DFT results

r2SCAN meta-GGA run on BaSi(BO3)2 (space group R-3, No. 148), T/K = 600 finished: median velocity of phonons carrying heat along the worst-conducting direction = 2.6 km s⁻¹, median phonon scattering time for heat-carrying modes in the direction of poorest heat conduction = 6.9 ps